A disordered solid solution of CaVxMn1−xO3 (x = 0.5) [No. 62] was studied in r2SCAN+U, where its ΔE_f equals -2.8 eV/atom.

PdPS [No. 60] was studied in HSE06 + SOC, where its intrinsic σ/τ at 900 K equals 0.00034 ×10¹⁸ per Ω m s.

Within r2SCAN meta-GGA, the (10-10) face of LiNbO3-type LiTaO3 (outermost layer O, subsurface LiTaO) is found to have an average surface energy of 1.42 J m-2, an occupied surface-state energy relative to the VBM of 0.36 eV, an energy of the lowest unoccupied surface state below the CBM of 0.12 eV and an azimuthally averaged mean surface stress (tensile > 0) of -0.5 N/m.

CIF3 [No. 36] (under biaxial strain of +1.5% in the (010) plane) was studied in HSE06+D3, where its unit-cell edge length a equals 8.211 Å, its lattice parameter b equals 10.74 Å, its c lattice constant equals 4.995 Å, its volumetric mass density equals 2.953 g/cm^3, its mean NN distance equals 1.495 Å and its minimum distance from C to its nearest neighbors equals 1.334 Å.